DFT results

At the BEEF-vdW level, intermetallic RhAl3 (Cmcm, no. 63) shows a unit cell volume of 236.9 Å³ and a number of formula units Z of 4.

According to LDA, Zn4SSe3 (Cm, no. 8) has a unit cell volume of 331.3 Å³ and a number of formula units Z of 2.

At the TM level, GeS2 (Pnnm, no. 58) shows a unit cell volume (6 atoms) of 124.1 Å³.

According to rev-vdW-DF2, TaSe2 (tantalum selenide) (P-6m2, no. 187) has a unit cell volume (Z = 4) of 263.8 Å³ and a volume per atom of 21.99 Å³.

At the MACE-MPA-0 (machine-learned potential) level, MgZn4CuO6 (magnesium zinc copper oxide) (P3m1, no. 156) shows a unit cell volume (12 atoms) of 147.3 Å³.

At the r2SCAN level, Y15Ge32 (P321) shows a unit cell volume (Z = 1) of 1031 Å³.

At the r2SCAN level, RbInH4 (rubidium indium hydride) (I41/a, no. 88) shows a unit cell volume (24 atoms) of 446.6 Å³.

At the PBE level, EuMoCN (R3m, no. 160) shows a unit cell volume (hexagonal axes) of 151.0 Å³ and a number of formula units Z of 3.

At the PBEsol level, Zr2AlC (zirconium aluminum carbide) (Cmcm, no. 63) shows a unit cell volume of 272.1 Å³ and a number of atoms in the cell of 16.

According to PBEsol, Pt2PdGe (platinum palladium germanide) (C2/m, no. 12) has a unit cell volume (16 atoms) of 238.1 Å³.

According to optB88-vdW, TiSnS4 (titanium tin sulfide) (P-3m1, no. 164) has a unit cell volume (Z = 1) of 129.5 Å³.

At the PBEsol level, TiPt3 (I4/mmm) shows a unit cell volume of 118.9 Å³ and a number of atoms in the cell of 8.

At the r2SCAN level, CsK2Bi (Immm) shows a unit cell volume of 339.5 Å³ and a number of formula units Z of 2.

According to MACE-MPA-0 (machine-learned potential), LiRuO3 (lithium ruthenium oxide) (P21/m, no. 11) (remark: doubtful: it relaxed to a cell whose proportions differ from the given one's by over 8%) has a unit cell volume of 126.0 Å³, a number of formula units Z of 2 and a volume per atom of 12.60 Å³.

According to r2SCAN+rVV10, Sc2SeS (P63/mmc, no. 194) has a unit cell volume of 150.6 Å³ and a number of atoms in the cell of 8.

According to r2SCAN, FeCuN (iron copper nitride) (P4/nmm, no. 129) has a unit cell volume of 62.04 Å³ and a number of atoms in the cell of 6.

According to r2SCAN, Al2AsSe (P4/mmm, no. 123) has a unit cell volume of 75.76 Å³ and a number of formula units Z of 1.

At the mBEEF level, CuGaO2 (I-42d) shows a unit cell volume of 190.9 Å³ and a number of formula units Z of 4.

At the PET-OMat-S+D3(BJ) (machine-learned potential) level, trigonal Te shows a unit cell volume of 98.20 Å³, a number of atoms in the cell of 3 and a volume per atom of 32.73 Å³.

At the SevenNet-0 (machine-learned potential) level, Ba2CdH6 (barium cadmium hydride) (P-3m1, no. 164) shows a unit cell volume (Z = 1) of 132.1 Å³ and a volume per atom of 14.68 Å³.

According to r2SCAN, intermetallic Fe3Pd4 (I4/mmm, no. 139) has a unit cell volume (Z = 2) of 194.3 Å³.

According to SevenNet-l3i5 (machine-learned potential), polar orthorhombic ZrO2 has a unit cell volume of 141.7 Å³ and a number of formula units Z of 4.

At the CHGNet 0.3.0 (machine-learned potential) level, La2YLuO6 (lanthanum yttrium lutetium oxide) (P3m1, no. 156) shows a unit cell volume of 149.2 Å³, a number of formula units Z of 1 and a volume per atom of 14.92 Å³.

At the r2SCAN level, B3AlP2Sb2 (P3m1, no. 156) shows a unit cell volume (Z = 1) of 136.9 Å³ and a volume per atom of 17.12 Å³.

According to r2SCAN, RaPdHg (P63/mmc) has a unit cell volume of 184.7 Å³ and a number of atoms in the cell of 6.

At the LDA level, intermetallic La2Ni8InGa (P-6m2, no. 187) shows a unit cell volume of 175.0 Å³ and a number of formula units Z of 1.

At the PBEsol level, RuSi (ruthenium silicide) (F-43m, no. 216) shows a unit cell volume of 145.4 Å³, a number of atoms in the cell of 8 and a volume per atom of 18.17 Å³.

According to r2SCAN, LaPaO4 (I41/amd) has a unit cell volume of 336.7 Å³, a number of formula units Z of 4 and a volume per atom of 14.03 Å³.

According to PBEsol, Ge4Se3Te (Cmmm, no. 65) has a unit cell volume (16 atoms) of 360.8 Å³ and a volume per atom of 22.55 Å³.

According to r2SCAN+rVV10, RbGeCl3 (Pna21, no. 33) has a unit cell volume of 600.6 Å³, a number of formula units Z of 4 and a volume per atom of 30.03 Å³.

At the r2SCAN level, CuAg5ZnO8 (copper silver zinc oxide) (Immm, no. 71) shows a unit cell volume (Z = 2) of 447.9 Å³.

At the PBEsol level, LaO3 (lanthanum oxide) (Cmcm, no. 63) shows a unit cell volume of 209.6 Å³ and a number of atoms in the cell of 16.